First-principles data

| Compound | Symmetry | Method | Result |
|---|---|---|---|
| PdHg2 | P4/mmm, no. 123 | GGA-PBEsol | entropy at 298.15 K 149.76 J/(mol K) |
| ZrZnAl2 | P4/mmm, no. 123 | r²SCAN, harmonic | ratio of the lowest phonon gap's upper edge to its lower (1 if there is no gap) by r2SCAN 1; zero-point energy by r2SCAN 39.9 meV per atom; vibrational entropy at 298 K by r2SCAN 108.0 J/(mol K) |